Calculated properties

1. Ta₅VFe₄ (space group P4/mmm): r²SCAN energy above hull 61 meV/atom, cohesive energy 6.35 eV/atom, states at Fermi level 0.70 per eV per atom, unenhanced Sommerfeld coefficient 16.6 mJ/(mol K²), density 13.37 g/cm³, formation energy with spin-orbit coupling -0.057 eV/atom
2. YWN₃ (space group P2₁/m): r²SCAN isochoric heat capacity (50 K) 16.5 J/(mol K), isochoric heat capacity (100 K) 40.0 J/(mol K), isochoric heat capacity (200 K) 72.5 J/(mol K), isochoric heat capacity (298 K) 91.0 J/(mol K), isochoric heat capacity (600 K) 113.0 J/(mol K), isochoric heat capacity (1000 K) 120.0 J/(mol K)
3. Mg(AsF6)2 (space group P-1): r2SCAN+rVV10 isochoric heat capacity (50 K) 54 J/(mol K), isochoric heat capacity (100 K) 122 J/(mol K), isochoric heat capacity (200 K) 226 J/(mol K), isochoric heat capacity (298 K) 285 J/(mol K), isochoric heat capacity (600 K) 345 J/(mol K), isochoric heat capacity (1000 K) 363 J/(mol K)
4. TiAu₄ (space group I4/m), under uniaxial strain of -1.5% in the [100] direction: PBEsol+DMFT electronic heat capacity coefficient γ 9.025 mJ/(mol K²)
5. Sr2ScTaO6 (space group P21/c): r²SCAN isochoric heat capacity (50 K) 38 J/(mol K), isochoric heat capacity (100 K) 95 J/(mol K), isochoric heat capacity (200 K) 167 J/(mol K), isochoric heat capacity (298 K) 201 J/(mol K), isochoric heat capacity (600 K) 234 J/(mol K), isochoric heat capacity (1000 K) 244 J/(mol K)
6. La6YMg2 (space group Fmmm): r²SCAN energy above hull 59 meV/atom, cohesive energy 3.47 eV/atom, states at Fermi level 1.26 per eV per atom, unenhanced Sommerfeld coefficient 26.82 mJ/(mol K²), density 5.14 g/cm³
7. Cs₂CrSe₃ (space group Cmcm): r2SCAN+rVV10 energy above hull 44 meV/atom, cohesive energy 3.32 eV/atom, states at Fermi level 0.41 per eV per atom, unenhanced Sommerfeld coefficient 5.88 mJ/(mol K²), density 4.64 g/cm³
8. amorphous Si72P28 oxide: r2SCAN+rVV10 (remark: a learned potential made the glass) vibrational entropy at 300 K 1.72 k_B per atom, zero-point energy 106 meV/atom
9. Ru₄Al₇In₅ (space group Cm): PBEsol+DMFT electronic heat capacity coefficient γ 3.66 mJ/(mol K²)
10. SnSe (tin(II) selenide) (space group P2₁/m): r2SCAN+rVV10 vibrational entropy (50 K) 18.8 J/(mol K), vibrational entropy (100 K) 42.8 J/(mol K), vibrational entropy (200 K) 73.8 J/(mol K), vibrational entropy (298 K) 93.0 J/(mol K), vibrational entropy (600 K) 127.4 J/(mol K), vibrational entropy (1000 K) 152.8 J/(mol K) [experiment: SnSe (Pnma): standard entropy = 86.2 J/(mol K) (298 K)]
11. CuZn₅ (space group P6̄2m): r²SCAN energy above hull 0.0 meV/atom, cohesive energy 1.94 eV/atom, states at Fermi level 0.16 per eV per atom, unenhanced Sommerfeld coefficient 2.28 mJ/(mol K²), density 8.06 g/cm³
12. Li3NbO4 (space group Pmn21): r²SCAN isochoric heat capacity (50 K) 15.2 J/(mol K), isochoric heat capacity (100 K) 46.4 J/(mol K), isochoric heat capacity (200 K) 108.8 J/(mol K), isochoric heat capacity (298 K) 144.0 J/(mol K), isochoric heat capacity (600 K) 181.6 J/(mol K), isochoric heat capacity (1000 K) 192.8 J/(mol K)
13. Ba3AlAs3 (space group Cmce): r2SCAN+rVV10 isochoric heat capacity (50 K) 82.6 J/(mol K), isochoric heat capacity (100 K) 130.9 J/(mol K), isochoric heat capacity (200 K) 159.6 J/(mol K), isochoric heat capacity (298 K) 167.3 J/(mol K), isochoric heat capacity (600 K) 172.9 J/(mol K), isochoric heat capacity (1000 K) 173.6 J/(mol K)
14. Y₄Ru₂Ag, film with its surfaces parallel to the (0001) planes, around 8 Å in thickness, indices relative to the ordered structure's axes, outermost Y exchanged for Gd: PBEsol+DMFT electronic heat capacity coefficient γ 8.134 mJ/(mol K²)
15. La2Pd3Sn5 (space group Ibam): r²SCAN energy above hull 0.0 meV/atom, cohesive energy 4.44 eV/atom, states at Fermi level 0.33 per eV per atom, unenhanced Sommerfeld coefficient 7.8 mJ/(mol K²), density 8.38 g/cm³, formation energy with spin-orbit coupling -0.792 eV/atom
16. Z-phase TaCrN(100) surface, slab thickness = 6.0 Å: PBEsol+DMFT electronic heat capacity coefficient γ 9.759 mJ/(mol K²)
17. NbAu2Ag (space group P4/mmm): PBEsol+DMFT electronic heat capacity coefficient γ 6.436 mJ/(mol K²)
18. Rh4Co5 (space group I4/mmm), (100) surface, 7.7 Å film: PBEsol+DMFT electronic heat capacity coefficient γ 132.12 mJ/(mol K²)
19. CrRh5 (space group Cmmm): PBEsol+DMFT electronic heat capacity coefficient γ 25.146 mJ/(mol K²)
20. Sn6SbTe3Se2 (space group C2/m): r2SCAN+rVV10 energy above hull 39 meV/atom, cohesive energy 3.31 eV/atom, states at Fermi level 0.34 per eV per atom, unenhanced Sommerfeld coefficient 9.5 mJ/(mol K²), density 6.49 g/cm³, formation energy with spin-orbit coupling -0.255 eV/atom
21. CsSc2Zr2N5 (space group R-3m): r2SCAN, harmonic ratio of the lowest phonon gap's upper edge to its lower (1 if there is no gap) by r2SCAN 1, zero-point energy by r2SCAN 62.6 meV per atom, vibrational entropy at 298 K by r2SCAN 199 J/(mol K)
22. CaLaGa₄ (space group Immm): r²SCAN energy above hull 17 meV/atom, cohesive energy 3.59 eV/atom, states at Fermi level 0.40 per eV per atom, unenhanced Sommerfeld coefficient 5.58 mJ/(mol K²), density 5.38 g/cm³
23. BaCaCuGe₂Si (space group Fmmm): r²SCAN energy above hull 29 meV/atom, cohesive energy 3.97 eV/atom, states at Fermi level 0.16 per eV per atom, unenhanced Sommerfeld coefficient 2.28 mJ/(mol K²), density 4.82 g/cm³
24. Ho₂NiB₄O₁₀ (space group P2₁/c): r2SCAN+U isochoric heat capacity (50 K) 24 J/(mol K), isochoric heat capacity (100 K) 75 J/(mol K), isochoric heat capacity (200 K) 173 J/(mol K), isochoric heat capacity (298 K) 248 J/(mol K), isochoric heat capacity (600 K) 357 J/(mol K), isochoric heat capacity (1000 K) 396 J/(mol K)